Calculated properties

SrClBr (R-3m), -1% biaxial strain in the (11-20) plane by PBEsol → computed band gap 4.60 eV
triclinic Tl2RuBr2F4 (No. 2) by r2SCAN shifted to the HSE06 gap → computed onset above band gap 0.05 eV, onset of direct absorption at 10 per μm 1.77 eV, direct absorption at 589 nm 0.034 per μm, efficiency of an ideal solar cell 0.5 μm thick by direct absorption 21.0 %